First-principles data

Sc3S4 in I4/mmm; r2SCAN; resistivity at 300 K of a square wire 8 nm wide in r2SCAN 40.4 μΩ cm
Tc₉Ni in Amm2; r2SCAN; resistivity at 300 K of a square wire 8 nm wide in r2SCAN 50.8 μΩ cm
LuHf3Be4Ge4 in Fmm2; r2SCAN; resistivity at 300 K of a square wire 8 nm wide in r2SCAN 34.7 μΩ cm